Simulation summary

With HSE06+D3, we obtain for monoclinic C<sub>2</sub>H<sub>8</sub>N<sub>2</sub> (space group P2<sub>1</sub>/c, monoclinic) a volume of the conventional unit cell (24 atoms) of 168.8 Å³.
Calculations on monoclinic FeTi<sub>2</sub>S<sub>4</sub> (space group C2/m, monoclinic) with PET-OMat-S (machine-learned potential) yield a volume of the conventional unit cell of 216.0 Å³ and a number of atoms in the cell of 14.
With BLYP, we obtain for orthorhombic hafnium silicate (space group Cmmm, orthorhombic) a cell volume of 128.4 Å³ and a number of formula units Z of 2.
With PBE+D3(BJ), we obtain for monoclinic InB<sub>7</sub>N<sub>6</sub>P<sub>2</sub> (space group Cm, monoclinic) a conventional cell volume (32 atoms) of 349.7 Å³.